Q: What does r²SCAN+rVV10 give for Ag32Sn7TcSe32 (Cm)?
A: The calculated electronic band gap is 0.16 eV.

Task: estimate the HSE result for KMnSb (P4/nmm).
Answer: optical permittivity ε_opt 7.14, refraction index 2.67, birefringence Δn 0.468, below-bandgap Fresnel reflectance 0.207 and electronic contribution to the polarizability 13.9 Å³ per formula unit

Task: estimate the r²SCAN result for VAu (R3̄m) (remark: doubtful).
Answer: density of states within about 0.2 eV of the Fermi energy 1.141 states/eV per atom

Task: estimate the r²SCAN result for InGaP2 (R3m).
Answer: lowest q = 0 optical phonon frequency ν_opt (minus sign if imaginary) 48.34 cm-1, mean phonon thermal conductivity κ_ph at a temperature of 300 K 31.84 W/(m K), phonon thermal conductivity perpendicular to the c-axis at room temperature 33.57 W/(m K), κ_L,c(300 K) 28.39 W/(m K) and direction-averaged lattice contribution to the thermal conductivity at room temperature with every element isotopically pure 32.56 W/(m K)